compound  symmetry  method  result
In3Pd2  P-3m1  MACE-MPA-0 (machine-learned potential)  unit cell volume 103.2 Å³; number of atoms in the cell 5
calcite BLuO3  -  GGA-PBEsol  volume of the conventional unit cell (hexagonal axes, Z = 6) 335.7 Å³
B3LiN6Sr4  Im-3m  r2SCAN0  volume of the unit cell 410.5 Å³; number of formula units Z 2; volume per atom 14.66 Å³
Cd4Hg3Se4Te4Zn  Cm  GGA-PBEsol  volume of the unit cell 978.6 Å³; number of formula units Z 2
FeNi4Y  F-43m  GGA-PBEsol  unit cell volume (Z = 4) 312.1 Å³; volume per atom 13.01 Å³
As2In4NP  R3m  PET-OMat-S (machine-learned potential)  unit cell volume (hexagonal axes) 605.7 Å³; number of formula units Z 3
Br2K4O  I4/mmm  r2SCAN+rVV10  unit cell volume (Z = 2) 424.9 Å³; volume per atom 30.35 Å³
AgPd10Zn  C2/m  SG4  volume of the conventional unit cell 349.7 Å³; number of formula units Z 2